{"formula": "tetragonal ordered HgSn0.5Ge0.5As2", "sg": "I-4, No. 82", "xc": "r2SCAN+rVV10", "As 4p contribution to N(EF) in states per eV per As atom": 0.007}
{"formula": "orthorhombic CsTl5Bi2", "sg": "Immm, No. 71", "xc": "r2SCAN+rVV10", "free-carrier plasma frequency [eV]": 2.94, "Fermi velocity vF (rms) [×10⁵ m/s]": 5.50, "resistivity–mean free path product (ρλ) [×10⁻¹⁶ Ω m²]": 33.1, "plasma frequency along the direction where it is lowest [eV]": 2.86, "ωp,max [eV]": 3.02, "figure of merit ρλ along the optimal transport axis [×10⁻¹⁶ Ω m²]": 31.3}
{"formula": "hexagonal TiPdGe", "sg": "P-62m, No. 189", "case": "uniaxial strain ∥ [1-100]: +1%", "xc": "PET-OMat-S (machine-learned potential)", "strain energy per atom [meV atom⁻¹]": 0.623, "uniaxial normal stress (compression negative) [GPa]": 1.244}
{"formula": "orthorhombic CaInAlS4", "sg": "Cmcm, No. 63", "case": "neutral Ca antisite on the In site, 28 atoms per supercell", "xc": "rev-vdW-DF2", "calculated maximum gap around the Fermi energy [eV]": 1.610, "calculated E_LUMO − E_HOMO [eV]": 0.000}